Simulation summary

Pb2Cd3O7 (No. 36); r2SCANh; unit cell volume (Z = 4) 649.0 Å³; volume per atom 13.52 Å³
Li2PdAu (P4/mmm); r2SCAN; unit cell volume (Z = 1) 56.36 Å³
ScP3O9 (No. 9); r2SCAN0; unit cell volume 688.5 Å³; number of formula units Z 4
CsCr3S5 (No. 12); PBE; unit cell volume (36 atoms) 724.3 Å³
Sn3Sb8 (No. 166); r2SCAN+rVV10; unit cell volume (hexagonal axes, 33 atoms) 979.1 Å³; volume per atom 29.67 Å³
Ru4Mo3 (No. 139); r2SCAN; unit cell volume 208.5 Å³; number of formula units Z 2
H4NI (P4/nmm); HSE06+D3; unit cell volume 165.6 Å³; number of formula units Z 2; volume per atom 13.80 Å³
Sc2InAl2N5 (No. 160); PBEsol; unit cell volume (hexagonal axes) 309.2 Å³; number of formula units Z 3; volume per atom 10.31 Å³